At the DFT-PBEsol level, ReRb₂CsO₄ (I-42m) shows a unit cell volume (16 atoms) of 342.2 Å³ and a volume per atom of 21.39 Å³.
At the DFT-PBEsol level, Hf₃Cd₂MgN₆ (P31m) shows a unit-cell volume of 156.7 Å³, a number of formula units Z of 1 and a volume per atom of 13.06 Å³.
At the DFT (r2SCAN) level, Zn₄RbSbTe₃O₁₆ (P2/m) shows a unit cell volume of 675.5 Å³, a number of formula units Z of 2 and a volume per atom of 13.51 Å³.
According to B3LYP, hexagonal CuS has a conventional cell volume of 218.0 Å³ and a number of formula units Z of 6.
According to DFT (r2SCAN), FeCaAs₂ (P2₁/m) has a cell volume V (Z = 2) of 161.2 Å³.
At the DFT (r2SCAN) level, Ba₂Te₂Se₃S (Amm2) shows a volume of the conventional unit cell of 496.6 Å³ and a number of formula units Z of 2.
According to hybrid DFT (HSE06), alpha′-InAg₃ (Pm-3m) has a unit-cell volume of 74.65 Å³ and a number of formula units Z of 1.
At the DFT (LDA) level, TaGeAs (P4/nmm) shows a unit cell volume of 97.50 Å³ and a number of atoms in the cell of 6.
According to DFT-PBEsol, TiCo (Pm-3m) has a cell volume V of 25.48 Å³ and a number of atoms in the cell of 2.
At the r2SCAN+U level, VSi2O6 (P-1) shows a unit cell volume (18 atoms) of 203.6 Å³ and a volume per atom of 11.31 Å³.
According to DFT (r2SCAN), Y3Ni11 (Fm-3m) has a unit-cell volume of 1593 Å³ and a number of formula units Z of 8.
At the r2SCAN+rVV10 level, LiRhIn2 (Fm-3m) shows a cell volume (16 atoms) of 266.6 Å³ and a volume per atom of 16.66 Å³.
At the HISS level, Al2InAs3 (Cmc21) shows a conventional cell volume of 581.0 Å³ and a number of formula units Z of 4.
According to PET-OMat-S (machine-learned potential), YLu₃As₂SbBi (Pm) has a conventional cell volume (Z = 1) of 211.7 Å³.
According to PBE+U, Ga₄V₂O₉ (Pbam) has a volume of the unit cell of 394.2 Å³, a number of formula units Z of 2 and a volume per atom of 13.14 Å³.
According to r2SCAN+D3, half-Heusler PtYSb has a volume of the unit cell (Z = 4) of 281.0 Å³ and a volume per atom of 23.42 Å³.
At the PET-OMAD-S (machine-learned potential) level, InZnAuSe₃ (P1) shows a unit cell volume of 152.8 Å³ and a number of atoms in the cell of 6.
At the rev-vdW-DF2 level, Au3BiS4 (I-42m) shows a volume of the conventional unit cell of 396.4 Å³ and a number of formula units Z of 2.
According to DFT-PBE, rutile NbO2 (P42/mnm) has a unit cell volume (6 atoms) of 73.60 Å³.
At the DFT-PBE level, tetragonal SiS₂ (I-42d) shows a conventional cell volume (Z = 4) of 277.4 Å³.
At the DFT (LDA) level, Li₄Cl₃I (R-3m) shows a unit cell volume (hexagonal axes) of 431.6 Å³ and a number of formula units Z of 3.
According to DFT-PBEsol, hexagonal Y2O2S (P-3m1) has a unit cell volume (Z = 1) of 80.07 Å³.
According to r2SCAN+rVV10, CsZnAmTe3 (Cmcm) has a cell volume V of 877.9 Å³ and a number of atoms in the cell of 24.
According to WC, LuBaO₆Br (P312) has a volume of the conventional unit cell (Z = 1) of 141.3 Å³.